DFT results

C7H6N4O (space group #2) was studied in r²SCAN+D4, where its volume of the conventional unit cell equals 371.5 Å³, its number of atoms in the cell equals 36 and its volume per atom equals 10.32 Å³.
Within GFN1-xTB (tight binding), Sn2GeSi (space group #25) is found to have a unit-cell volume of 110.5 Å³ and a number of formula units Z of 1.
Zr2Ru3NiSi2Ge (space group Amm2) was studied in HSEsol, where its volume of the unit cell (18 atoms) equals 263.4 Å³ and its volume per atom equals 14.63 Å³.
Within optPBE-vdW, AlIn3NP3 (space group Cm) is found to have a unit cell volume of 353.2 Å³ and a number of formula units Z of 2.
Within SevenNet-l3i5 (machine-learned potential), Hf4PtCd (space group #12) (remark: doubtful: it relaxed to a cell whose proportions differ from the given one's by over 8%) is found to have a cell volume of 250.0 Å³, a number of atoms in the cell of 12 and a volume per atom of 20.83 Å³.
CuAl (space group Cmme) was studied in DFT-PBEsol, where its cell volume equals 210.1 Å³ and its number of atoms in the cell equals 16.
Within r²SCAN+U, K4PaU3O12 (space group #229) is found to have a unit cell volume (Z = 2) of 645.2 Å³.
Within DFT-PBE, Rb3CuO2 (space group R-3c) is found to have a volume of the conventional unit cell (hexagonal axes) of 882.8 Å³, a number of atoms in the cell of 36 and a volume per atom of 24.52 Å³.
Ga5C4 (space group #2) was studied in DFT-r2SCAN, where its volume of the unit cell (Z = 4) equals 574.9 Å³.
InCrTe2 (space group #166) was studied in r²SCAN+rVV10, where its unit-cell volume (hexagonal axes, 12 atoms) equals 320.4 Å³.
nitrosyl fluoride (NOF) (space group #19) was studied in DFT (LDA), where its unit cell volume (Z = 4) equals 152.0 Å³.
TbInS3 (space group #63) was studied in DFT-r2SCAN, where its unit cell volume (Z = 4) equals 427.0 Å³.
MnFe2Pt (space group #139) was studied in MACE-MPA-0 (machine-learned potential) (remark: not the ground state; doubtful: it relaxed to a cell whose proportions differ from the given one's by over 8%), where its cell volume (8 atoms) equals 104.1 Å³.
Mn2Pt10AsP (space group #139) was studied in DFT-PBEsol, where its cell volume V (28 atoms) equals 424.1 Å³ and its volume per atom equals 15.15 Å³.
Ag2CuNTe4 (space group #113) was studied in DFT-HSE06, where its unit cell volume equals 409.1 Å³ and its number of formula units Z equals 2.
Within DFT (LDA), Cd2B (space group #164) is found to have a volume of the conventional unit cell (Z = 2) of 90.47 Å³ and a volume per atom of 15.08 Å³.
CaScAl (space group #194) was studied in DFT-r2SCAN, where its unit cell volume (Z = 2) equals 149.8 Å³.
HfPdAgZn (space group #216) was studied in PET-OMAD-S (machine-learned potential), where its unit-cell volume equals 260.8 Å³ and its number of formula units Z equals 4.
Within mBEEF, Sr4Bi2O (space group #139) is found to have a unit-cell volume of 449.7 Å³, a number of atoms in the cell of 14 and a volume per atom of 32.12 Å³.
GeSiCSn (space group #156) was studied in DFT-PBEsol, where its conventional cell volume (Z = 1) equals 73.39 Å³.
lutetium orthotantalate (LuTaO4) (space group #88) was studied in DFT-PBEsol, where its volume of the unit cell (Z = 4) equals 281.6 Å³.
Within r²SCAN+U, Rb4FeCrO8 (space group Cm) is found to have a unit cell volume of 522.2 Å³, a number of atoms in the cell of 28 and a volume per atom of 18.65 Å³.
Ca4HfSi4O14·5H2O (space group #1) was studied in r²SCAN+rVV10, where its volume of the unit cell equals 378.9 Å³ and its number of formula units Z equals 1.
CuZn5 (space group Cmmm) was studied in MACE-MPA-0 (machine-learned potential), where its volume of the conventional unit cell equals 168.8 Å³, its number of atoms in the cell equals 12 and its volume per atom equals 14.06 Å³.
Ga4TeSeS2 (space group #156) was studied in SevenNet-0+D3(BJ) (machine-learned potential), where its unit-cell volume equals 193.9 Å³ and its number of formula units Z equals 1.
Sc2GaTe (space group #194) was studied in r²SCAN+rVV10, where its conventional cell volume equals 188.2 Å³ and its number of atoms in the cell equals 8.
Within SevenNet-l3i5 (machine-learned potential), CaSrO2 (space group #123) is found to have a unit-cell volume of 70.80 Å³, a number of formula units Z of 1 and a volume per atom of 17.70 Å³.
Within DFT-PBE, NaLiSe (space group #194) is found to have a conventional cell volume (Z = 2) of 123.4 Å³ and a volume per atom of 20.57 Å³.
Within DFT-r2SCAN, KBiSi2O4 (space group #164) is found to have a volume of the conventional unit cell (Z = 2) of 319.8 Å³.
Within DFT-r2SCAN, TaPd5Pt2 (space group Pbam) is found to have a volume of the conventional unit cell of 242.9 Å³, a number of atoms in the cell of 16 and a volume per atom of 15.18 Å³.
Within DFT-PBE, β-GaAlO3 (space group #12) is found to have a cell volume of 204.0 Å³ and a number of atoms in the cell of 20.
Within PET-MAD-S 1.6 (machine-learned potential), beta-mercury(II) sulfide is found to have a unit cell volume (8 atoms) of 209.1 Å³.